Computed values

Q: What does DFT-r2SCAN give for SrMg2MoN4 (Pmn21, orthorhombic) (at 300 K)?
A: The cubic force at classical thermal amplitudes (% of harmonic) is 15, the percentage of the inverse lifetime of heat-carrying phonons due to four-phonon collisions is 3 and the percentage contribution of tunneling to thermal conductivity is 3.